First-principles data

When a sheet of zinc tin oxide ZnSnO3 (2L, θ = 0°, O aligned over a deeper O atom) is calculated with BEEF-vdW, the binding energy of the two layers is 0.215 J/m².
We ran PBEsol+D3 on a sheet of Po2Bi2S (two layers, turned 180°, Po over Po) and found that its binding energy of the two layers is 0.315 J/m².